First-principles data

junction between LaGaO₃ and PbTiO₃, strained to SrTiO₃ (001); a dielectric-dependent hybrid + SOC; valence band offset (LaGaO₃ relative to PbTiO₃): -1.178 eV; calculated energy gap of LaGaO₃: 5.777 eV; calculated energy gap of PbTiO₃: 2.410 eV